First-principles data

| Crystal | Symmetry | Theory | Cell volume [Å³] | Number of formula units Z |
|---|---|---|---|---|
| AlBNAs | P-6m2 | r2SCAN+D3(BJ) | 67.26 | 1 |